Computed values

Ba8In6O17 (C2/m, no. 12) was studied in DFT-r2SCAN, where its cell volume V (Z = 2) equals 1099 Å³.

Ba2TiRuO6 (P4/mmm, no. 123) was studied in MACE-MPA-0 (machine-learned potential), where its cell volume V (10 atoms) equals 133.0 Å³.